RbSrF3 in P4/mbm | HSE06 | computed band gap 8.1 eV
orthorhombic tantalum(V) nitride, substitutional P on the Ta site, frac. coords [0, 0.13, 0.56], Wyckoff symbol 8f | DD-RSH-CAM | transition level above valence band (+4/+3) 1.09 eV | transition level below conduction band (+4/+3) 1.27 eV